Simulation summary

MoNi14Ga (P4/mmm, No. 123) was studied in DFT-r2SCAN, where its energy above hull equals 39 meV/atom, its cohesive energy equals 4.65 eV/atom, its states at Fermi level equals 1.05 per eV per atom, its unenhanced Sommerfeld coefficient equals 39.5 mJ/(mol K²) and its density equals 9.38 g/cm³.
La15YIn4 (P4/mmm, No. 123) was studied in DFT-r2SCAN, where its energy above hull equals 16 meV/atom, its cohesive energy equals 3.93 eV/atom, its states at Fermi level equals 1.22 per eV per atom, its unenhanced Sommerfeld coefficient equals 57.4 mJ/(mol K²) and its density equals 6.50 g/cm³.
Within DFT-r2SCAN, Y4Ni3Ir (Pmm2, No. 25) is found to have an energy above hull of 17 meV/atom, a cohesive energy of 5.20 eV/atom, a states at Fermi level of 0.70 per eV per atom, an unenhanced Sommerfeld coefficient of 13.28 mJ/(mol K²), a density of 7.33 g/cm³ and a formation energy with spin-orbit coupling of -0.503 eV/atom.
Within DFT-r2SCAN, Mg2Zn3Ge (R-3m, No. 166) is found to have an energy above hull of 128 meV/atom, a cohesive energy of 2.00 eV/atom, a states at Fermi level of 0.29 per eV per atom, an unenhanced Sommerfeld coefficient of 4.08 mJ/(mol K²) and a density of 5.13 g/cm³.
Within DFT-r2SCAN, ordered AlP0.6Sb0.4 (I-4m2, No. 119) is found to have a lowest optical phonon at the zone centre (negative if imaginary) of 60.33 cm⁻¹, a mean linear thermal expansion coefficient at 300 K of 3.564 10⁻⁶/K, a mean Grüneisen parameter at 300 K of 0.524, a heat capacity at constant pressure at 300 K of 43.12 J/(mol K) and an entropy at 298.15 K of 51.72 J/(mol K).
HfTaCu2Ge4 (P4mm) was studied in DFT-r2SCAN, where its energy above hull equals 3 meV/atom, its cohesive energy equals 5.00 eV/atom, its states at Fermi level equals 0.17 per eV per atom, its unenhanced Sommerfeld coefficient equals 3.20 mJ/(mol K²), its density equals 10.37 g/cm³ and its formation energy with spin-orbit coupling equals -0.293 eV/atom.
Within r2SCAN+rVV10, HfS2 (hafnium disulphide) (R-3m, No. 166) is found to have an isochoric heat capacity (50 K) of 17.1 J/(mol K), an isochoric heat capacity (100 K) of 37.5 J/(mol K), an isochoric heat capacity (200 K) of 60.3 J/(mol K), an isochoric heat capacity (298 K) of 67.5 J/(mol K), an isochoric heat capacity (600 K) of 72.9 J/(mol K) and an isochoric heat capacity (1000 K) of 74.1 J/(mol K).
La3MnAlSe7 (P63, No. 173) was studied in r2SCAN+rVV10, where its vibrational entropy (50 K) equals 61 J/(mol K), its vibrational entropy (100 K) equals 178 J/(mol K), its vibrational entropy (200 K) equals 348 J/(mol K), its vibrational entropy (298 K) equals 458 J/(mol K), its vibrational entropy (600 K) equals 662 J/(mol K) and its vibrational entropy (1000 K) equals 815 J/(mol K).